First-principles data

Formula & Symmetry & System & Method & Electronic DOS in a window of about ±0.4 eV centered on the Fermi energy [states/eV per atom] \\
\hline
Zn$_3$Mg$_4$ & R-3 & magnesium-site copper (next to 8 Mg and 6 Zn), 1 in 16 & r²SCAN+rVV10+SOC & 0.274 \\